First-principles data

magnesium nickel germanide (Mg₃Ni₂Ge₂) (No. 57) | r²SCAN | free-carrier plasma frequency 2.77 eV | rms band velocity at the Fermi level 4.09 ×10⁵ m/s | interconnect figure of merit ρλ 28.7 ×10⁻¹⁶ Ω m² | ω_p,min 2.14 eV | plasma frequency along the direction where it is highest 3.35 eV | ρλ along the most favorable axis 21.2 ×10⁻¹⁶ Ω m²
alpha-gold monoselenide, valence-band holes | r²SCAN+SOC (remark: The undoped crystal's own electrons and holes change the coefficient by 10 μV/K or more up to 10²¹ per cm³ at 300 K, up to 10²¹ at 600 K and up to 10²¹ at 900 K, and the second set's often at heavier doping and lower temperature too. Those values, of which some even have their sign reversed, hang on the overlap, and on giving electrons and holes the same relaxation time. r2SCAN can close a real gap. HSE06 gives these bands no gap) | Seebeck coefficient α for a doping density of 1e+18/cm³ at 900 K -21 μV K⁻¹ | Seebeck coefficient α for a doping density of 1e+19/cm³ at 900 K -20 μV K⁻¹ | Seebeck coefficient α for a doping density of 1e+20/cm³ at 900 K -18 μV K⁻¹ | Seebeck coefficient α for a doping density of 1e+21/cm³ at 900 K 10 μV K⁻¹
barium gold germanide (BaAu₂Ge₂) (No. 129) | r²SCAN | Ba 5d projected DOS at the Fermi level (states/eV per Ba atom) 0.42 | Au 5d projected DOS at the Fermi level (states/eV per Au atom) 0.13 | Ge 4s projected DOS at the Fermi level (states/eV per Ge atom) 0.056 | Ge 4p projected DOS at the Fermi level (states/eV per Ge atom) 0.54
LiF (100)/t-ZrO₂ (001) heterointerface | r²SCAN+rVV10 with HSE06 band edges | VBO (LiF relative to ZrO₂) -1.70 eV | CBO (LiF relative to ZrO₂) 4.45 eV
Ba₂GaO₃Br (No. 129) | MACE-MPA-0+D3(BJ) (machine-learned potential) | modulus of rigidity (Hill average) 27.96 GPa | Hill Young's modulus E_H 69.18 GPa | stiffness matrix element C11 102.0 GPa | stiffness matrix element C12 61.28 GPa | stiffness matrix element C13 26.81 GPa | stiffness matrix element C33 37.11 GPa
V3MoN4 (P-6m2) | phonons alone in r²SCAN, at 300 K | r2SCAN electron mean free path at room temperature 16.7 nm
VCrP (Pnma), (101) surface | r²SCAN+rVV10 | WF 4.41 eV
intermetallic HfNiZn₅ (No. 123) | r²SCAN | 450 nm reflectance 50 % | 550 nm reflectance 55 % | 633 nm reflectance 50 % | 650 nm reflectance 51 %
dicesium disulfide (No. 71) | r²SCAN+rVV10 and r²SCAN | wavenumber of the most intense infrared band 127 cm^-1 | absolute infrared intensity of the most intense band 119 km/mol | total infrared intensity 322 km/mol | highest polar LO phonon frequency 170 cm^-1
cesium rubidium iridium bromide (CsRb₂IrBr₆) (No. 59) | r²SCAN+rVV10 | energy above the ground-state hull 69 meV atom⁻¹ | cohesive energy of the solid 3.21 eV/atom | crystallographic density D_x 4.16 g/cc | DFT+SOC formation energy -1.312 eV/atom
sodium yttrium borohydride (No. 63) | r²SCAN | cell volume per atom 10.5 Å³ per atom
La₄Sb₃Te (No. 139) | r²SCAN+rVV10 | elastic constant C11 147 GPa | elastic constant C12 15.0 GPa | elastic constant C13 15.1 GPa | elastic constant C33 147 GPa | elastic constant C44 20.5 GPa | elastic constant C66 20.7 GPa
intermetallic Zr₅NiPb₃ (No. 193) | r²SCAN | Zr 4d projected DOS at the Fermi level (states/eV per Zr atom) 1.18 | Ni 3d projected DOS at the Fermi level (states/eV per Ni atom) 0.71 | Pb 6s projected DOS at the Fermi level (states/eV per Pb atom) 0.012 | Pb 6p projected DOS at the Fermi level (states/eV per Pb atom) 0.16
Ag5Zn2Al4 (C2/m) | r²SCAN | Ag 4d projected DOS at the Fermi level (states/eV per Ag atom) 0.050 | Zn 3d projected DOS at the Fermi level (states/eV per Zn atom) 0.009 | Al 3p projected DOS at the Fermi level (states/eV per Al atom) 0.37
intermetallic Sc₂AuAl₂ (No. 127) | r²SCAN | avg. Im ε_inter for λ from 800 to 2500 nm 28
lanthanum yttrium nitride (LaY₅N₆) (No. 12) | r²SCAN | elastic constant C11 314 GPa | elastic constant C12 86.5 GPa | elastic constant C13 83.0 GPa | elastic constant C22 312 GPa | elastic constant C23 82.9 GPa | elastic constant C33 316 GPa